Calculated properties

C11H10N2O3S (P-1) was studied in r2SCAN+rVV10 shifted to the HSE06 gap, where its long-wavelength limit of the optical refractive index n_∞ equals 2.01, its electronic part of the relative permittivity (ε_el) equals 4.04, its optical constant n at 589 nm equals 2.49, its long-wavelength birefringence equals 0.719, its optical birefringence at 589 nm equals 1.296 and its energy at which direct absorption first reaches 1 per micrometre equals 2.08 eV. Within r2SCAN+rVV10 shifted to the HSE06 gap, AuGaTe2 (P1) is found to have a long-wavelength limit of the optical refractive index n_∞ of 3.26, an electronic part of the relative permittivity (ε_el) of 10.6, an optical constant n at 589 nm of 4.19, a long-wavelength birefringence of 0.600, an optical birefringence at 589 nm of 0.995 and an energy at which direct absorption first reaches 1 per micrometre of 1.52 eV. bismuth fluoride (Cmcm) was studied in r2SCAN shifted to the HSE06 gap, where its long-wavelength limit of the optical refractive index n_∞ equals 1.83, its electronic part of the relative permittivity (ε_el) equals 3.35, its optical constant n at 589 nm equals 1.86, its long-wavelength birefringence equals 0.040, its optical birefringence at 589 nm equals 0.040 and its Abbe coefficient equals 42. As measured, BiF3 (phase not stated) has a refractive index of 1.74 (at 589 nm). Within r2SCAN shifted to the HSE06 gap, samarium oxide fluoride (R-3m) is found to have a long-wavelength limit of the optical refractive index n_∞ of 1.80, an electronic part of the relative permittivity (ε_el) of 3.24, an optical constant n at 589 nm of 1.82, a long-wavelength birefringence of 0.029, an optical birefringence at 589 nm of 0.031 and an Abbe coefficient of 56. Experimentally, SmOF (phase not stated) has a refractive index of 1.82 (at 589 nm). Within r2SCAN+U shifted to the HSE06 gap, rhombohedral double perovskite CrO6OsSr2 is found to have a long-wavelength limit of the optical refractive index n_∞ of 2.34, an electronic part of the relative permittivity (ε_el) of 5.49, an optical constant n at 589 nm of 2.48, a long-wavelength birefringence of 0.012, an optical birefringence at 589 nm of 0.013 and an energy at which direct absorption first reaches 1 per micrometre of 3.18 eV. Within r2SCAN+rVV10 shifted to the HSE06 gap, CuScTe2 (P-42_1m) is found to have a long-wavelength limit of the optical refractive index n_∞ of 3.54, an electronic part of the relative permittivity (ε_el) of 12.6, an optical constant n at 589 nm of 4.21, a long-wavelength birefringence of 0.163, an optical birefringence at 589 nm of 0.332 and an energy at which direct absorption first reaches 1 per micrometre of 1.41 eV. Within r2SCAN shifted to the HSE06 gap, molybdenum dinitride (P6_3/mmc) is found to have a long-wavelength limit of the optical refractive index n_∞ of 3.89, an electronic part of the relative permittivity (ε_el) of 15.2, an optical constant n at 589 nm of 4.67, a long-wavelength birefringence of 0.366, an optical birefringence at 589 nm of 0.969 and an energy at which direct absorption first reaches 1 per micrometre of 1.58 eV. C8H10N4O4 (P-1) was studied in r2SCAN+rVV10 shifted to the HSE06 gap, where its long-wavelength limit of the optical refractive index n_∞ equals 1.78, its electronic part of the relative permittivity (ε_el) equals 3.18, its optical constant n at 589 nm equals 1.84, its long-wavelength birefringence equals 0.524, its optical birefringence at 589 nm equals 0.615 and its Abbe coefficient equals 16. AlBa2LaSe5 (Cmc2_1) was studied in r2SCAN+rVV10 shifted to the HSE06 gap, where its long-wavelength limit of the optical refractive index n_∞ equals 2.37, its electronic part of the relative permittivity (ε_el) equals 5.61, its optical constant n at 589 nm equals 2.52, its long-wavelength birefringence equals 0.043, its optical birefringence at 589 nm equals 0.048 and its energy at which direct absorption first reaches 1 per micrometre equals 2.70 eV. Within r2SCAN shifted to the HSE06 gap, CsNpO6Pb2 (R3) is found to have a long-wavelength limit of the optical refractive index n_∞ of 2.13, an electronic part of the relative permittivity (ε_el) of 4.54, an optical constant n at 589 nm of 2.26, a long-wavelength birefringence of 0.113, an optical birefringence at 589 nm of 0.121 and an energy at which direct absorption first reaches 1 per micrometre of 2.38 eV. Within r2SCAN shifted to the HSE06 gap, As2O8RaTi (C2/m) is found to have a long-wavelength limit of the optical refractive index n_∞ of 1.83, an electronic part of the relative permittivity (ε_el) of 3.34, an optical constant n at 589 nm of 1.86, a long-wavelength birefringence of 0.041, an optical birefringence at 589 nm of 0.046 and an Abbe coefficient of 31. Within r2SCAN+rVV10 shifted to the HSE06 gap, CuCdCl4 (C2/c) is found to have a long-wavelength limit of the optical refractive index n_∞ of 1.89, an electronic part of the relative permittivity (ε_el) of 3.59, an optical constant n at 589 nm of 1.95, a long-wavelength birefringence of 0.098, an optical birefringence at 589 nm of 0.115 and an Abbe coefficient of 16. As2K4O16U3 (P2_1/c) was studied in r2SCAN shifted to the HSE06 gap+SOC, where its long-wavelength limit of the optical refractive index n_∞ equals 1.79, its electronic part of the relative permittivity (ε_el) equals 3.20, its optical constant n at 589 nm equals 1.83, its long-wavelength birefringence equals 0.050, its optical birefringence at 589 nm equals 0.033 and its Abbe coefficient equals 25. Cr2GeSe6Tl2 (C2/m) was studied in r2SCAN+rVV10 shifted to the HSE06 gap, where its long-wavelength limit of the optical refractive index n_∞ equals 3.46, its electronic part of the relative permittivity (ε_el) equals 12.0, its optical constant n at 589 nm equals 3.95, its long-wavelength birefringence equals 0.147, its optical birefringence at 589 nm equals 0.295 and its energy at which direct absorption first reaches 1 per micrometre equals 0.93 eV. Within r2SCAN+U+rVV10 shifted to the HSE06 gap, Br6Cs2MnSn (Fm-3m) is found to have a long-wavelength limit of the optical refractive index n_∞ of 2.04, an electronic part of the relative permittivity (ε_el) of 4.16, an optical constant n at 589 nm of 2.16, an Abbe coefficient of 9.9, an energy at which direct absorption first reaches 1 per micrometre of 3.02 eV and a computed optical absorption onset relative to E_g of 0.30 eV. K3Mg2NaSn2 (Pm) was studied in r2SCAN shifted to the HSE06 gap, where its long-wavelength limit of the optical refractive index n_∞ equals 3.59, its electronic part of the relative permittivity (ε_el) equals 12.9, its optical constant n at 589 nm equals 3.13, its long-wavelength birefringence equals 0.748, its optical birefringence at 589 nm equals 0.659 and its energy at which direct absorption first reaches 1 per micrometre equals 0.66 eV. Within r2SCAN shifted to the HSE06 gap, O9P3Rh (Cc) is found to have a long-wavelength limit of the optical refractive index n_∞ of 1.74, an electronic part of the relative permittivity (ε_el) of 3.02, an optical constant n at 589 nm of 1.76, a long-wavelength birefringence of 0.052, an optical birefringence at 589 nm of 0.062 and an Abbe coefficient of 37. Within r2SCAN shifted to the HSE06 gap, Na3WO4F (Pnma) is found to have a long-wavelength limit of the optical refractive index n_∞ of 1.64, an electronic part of the relative permittivity (ε_el) of 2.68, an optical constant n at 589 nm of 1.66, a long-wavelength birefringence of 0.003, an optical birefringence at 589 nm of 0.003 and an Abbe coefficient of 43. CaCoMg14O16 (P4/mmm) was studied in r2SCAN+U shifted to the HSE06 gap, where its long-wavelength limit of the optical refractive index n_∞ equals 1.73, its electronic part of the relative permittivity (ε_el) equals 2.99, its optical constant n at 589 nm equals 1.75, its long-wavelength birefringence equals 0.011, its optical birefringence at 589 nm equals 0.013 and its Abbe coefficient equals 58. Within r2SCAN+rVV10 shifted to the HSE06 gap, C2H4LiNaO5 (P-1) is found to have a long-wavelength limit of the optical refractive index n_∞ of 1.49, an electronic part of the relative permittivity (ε_el) of 2.23, an optical constant n at 589 nm of 1.51, a long-wavelength birefringence of 0.186, an optical birefringence at 589 nm of 0.195 and an Abbe coefficient of 60. Within r2SCAN+U shifted to the HSE06 gap, CoF8LiNa4 (Cmmm) is found to have a long-wavelength limit of the optical refractive index n_∞ of 1.38, an electronic part of the relative permittivity (ε_el) of 1.91, an optical constant n at 589 nm of 1.40, a long-wavelength birefringence of 0.035, an optical birefringence at 589 nm of 0.040 and an Abbe coefficient of 37. Within r2SCAN+U+rVV10 shifted to the HSE06 gap, Cl5KMnSn (C2/c) is found to have a long-wavelength limit of the optical refractive index n_∞ of 1.83, an electronic part of the relative permittivity (ε_el) of 3.34, an optical constant n at 589 nm of 1.89, a long-wavelength birefringence of 0.026, an optical birefringence at 589 nm of 0.028 and an Abbe coefficient of 19. H6K2O6Zr (R-3) was studied in r2SCAN shifted to the HSE06 gap, where its long-wavelength limit of the optical refractive index n_∞ equals 1.63, its electronic part of the relative permittivity (ε_el) equals 2.67, its optical constant n at 589 nm equals 1.65, its long-wavelength birefringence equals 0.019, its optical birefringence at 589 nm equals 0.019 and its Abbe coefficient equals 54. AgCl8Li2Tc (C2/m) was studied in r2SCAN shifted to the HSE06 gap, where its long-wavelength limit of the optical refractive index n_∞ equals 2.41, its electronic part of the relative permittivity (ε_el) equals 5.82, its long-wavelength birefringence equals 0.964, its optical birefringence at 589 nm equals 3.047 and its energy at which direct absorption first reaches 1 per micrometre equals 1.37 eV. Within r2SCAN+rVV10 shifted to the HSE06 gap, CsRbZn2As2 (P-3m1) is found to have a long-wavelength limit of the optical refractive index n_∞ of 2.82, an electronic part of the relative permittivity (ε_el) of 7.93, an optical constant n at 589 nm of 3.15, a long-wavelength birefringence of 0.811, an optical birefringence at 589 nm of 1.030 and an energy at which direct absorption first reaches 1 per micrometre of 1.14 eV. Within r2SCAN+U shifted to the HSE06 gap, alpha-FeSO4 (Cmcm) is found to have a long-wavelength limit of the optical refractive index n_∞ of 1.71, an electronic part of the relative permittivity (ε_el) of 2.94, an optical constant n at 589 nm of 1.73, a long-wavelength birefringence of 0.020, an optical birefringence at 589 nm of 0.021 and an Abbe coefficient of 55. C5H9NO2PbS (P21) was studied in r2SCAN shifted to the HSE06 gap+SOC, where its long-wavelength limit of the optical refractive index n_∞ equals 1.95, its electronic part of the relative permittivity (ε_el) equals 3.81, its optical constant n at 589 nm equals 2.02, its long-wavelength birefringence equals 0.121, its optical birefringence at 589 nm equals 0.169 and its Abbe coefficient equals 17. Within r2SCAN shifted to the HSE06 gap, AmO6SbSr2 (P2_1/c) is found to have a long-wavelength limit of the optical refractive index n_∞ of 1.91, an electronic part of the relative permittivity (ε_el) of 3.66, an optical constant n at 589 nm of 1.97, a long-wavelength birefringence of 0.019, an optical birefringence at 589 nm of 0.026 and an Abbe coefficient of 17. Within r2SCAN shifted to the HSE06 gap, Na6SbO5I (F-43m) is found to have a long-wavelength limit of the optical refractive index n_∞ of 1.69, an electronic part of the relative permittivity (ε_el) of 2.86, an optical constant n at 589 nm of 1.74, an Abbe coefficient of 16, an energy at which direct absorption first reaches 1 per micrometre of 2.98 eV and a computed optical absorption onset relative to E_g of 0.06 eV. Within r2SCAN+U shifted to the HSE06 gap, Li2Co(PO4)F (Pnma) is found to have a long-wavelength limit of the optical refractive index n_∞ of 1.63, an electronic part of the relative permittivity (ε_el) of 2.65, an optical constant n at 589 nm of 1.64, a long-wavelength birefringence of 0.003, an optical birefringence at 589 nm of 0.004 and an Abbe coefficient of 67. samarium cobalt oxide perovskite was studied in r2SCAN+U shifted to the HSE06 gap, where its long-wavelength limit of the optical refractive index n_∞ equals 2.39, its electronic part of the relative permittivity (ε_el) equals 5.69, its optical constant n at 589 nm equals 2.53, its long-wavelength birefringence equals 0.030, its optical birefringence at 589 nm equals 0.038 and its Abbe coefficient equals 11. OsPdSb2Ti2 (I-42d) was studied in r2SCAN shifted to the HSE06 gap, where its long-wavelength limit of the optical refractive index n_∞ equals 4.23, its electronic part of the relative permittivity (ε_el) equals 17.9, its optical constant n at 589 nm equals 5.57, its long-wavelength birefringence equals 0.017, its optical birefringence at 589 nm equals 0.539 and its energy at which direct absorption first reaches 1 per micrometre equals 1.44 eV.